{"formula": "hexagonal Rh3Sn", "sg": "P63/mmc", "xc": "r2SCAN", "modulus of elasticity in shear [GPa]": 81.8, "elastic modulus (E) [GPa]": 219, "Poisson's ratio ν": 0.34, "density [g/cm^3]": 11.7, "bulk modulus (K) [GPa]": 223, "universal elastic anisotropy index": 0.49}
{"formula": "orthorhombic Au5Cr3", "sg": "Cmmm", "xc": "PBEsol", "remark": "not the ground state", "net spin moment [μB/atom]": 1.51}